Calculated properties

Calculations on C17H11ClO2 (space group P21) with r²SCAN+rVV10 yield a bandgap pressure coefficient αP of -71.7 meV/GPa, a calculated derivative of the band gap with respect to ln V of 0.80 eV, a calculated derivative of the smallest direct gap with respect to ln V of 0.66 eV and a B of 11.1 GPa.
With r²SCAN+rVV10, we obtain for Pb3O2Br2 (space group Pnma, No. 62) a bandgap pressure coefficient αP of -95.8 meV/GPa, a calculated derivative of the band gap with respect to ln V of 2.59 eV, a calculated derivative of the smallest direct gap with respect to ln V of 2.44 eV and a B of 27.0 GPa.
Calculations on WInMnO6 (space group P42nm, No. 102) with r²SCAN+U yield a bandgap pressure coefficient αP of -13.4 meV/GPa, a calculated derivative of the band gap with respect to ln V of 2.44 eV, a calculated derivative of the smallest direct gap with respect to ln V of 2.44 eV, a d ln M/d ln V of 0.30 and a B of 182 GPa.
With r²SCAN+rVV10, we obtain for SnIn4Te7 (space group Pmn21, No. 31) a bandgap pressure coefficient αP of -187 meV/GPa, a calculated derivative of the band gap with respect to ln V of 3.38 eV, a calculated derivative of the smallest direct gap with respect to ln V of 3.38 eV and a B of 18.1 GPa.
With DFT-r2SCAN, we obtain for BaBiO4B (space group C2/m, No. 12) a bandgap pressure coefficient αP of 9.3 meV/GPa, a calculated derivative of the band gap with respect to ln V of -0.45 eV, a calculated derivative of the smallest direct gap with respect to ln V of -1.23 eV and a B of 48.4 GPa.
With DFT-r2SCAN, we obtain for Gd-211 (Gd-211) a bandgap pressure coefficient αP of 6.8 meV/GPa, a calculated derivative of the band gap with respect to ln V of -0.85 eV, a calculated derivative of the smallest direct gap with respect to ln V of 0.51 eV, a d ln M/d ln V of 0.03 and a B of 125 GPa.
With r²SCAN+rVV10, we obtain for CuK2Br3 (space group Pnma, No. 62) a bandgap pressure coefficient αP of 141 meV/GPa, a calculated derivative of the band gap with respect to ln V of -3.01 eV, a calculated derivative of the smallest direct gap with respect to ln V of -3.01 eV and a B of 21.3 GPa.
Calculations on VKCsS3 (space group C2/m, No. 12) with r²SCAN+rVV10 yield a bandgap pressure coefficient αP of -41.9 meV/GPa, a calculated derivative of the band gap with respect to ln V of 0.91 eV, a calculated derivative of the smallest direct gap with respect to ln V of 0.35 eV and a B of 21.8 GPa.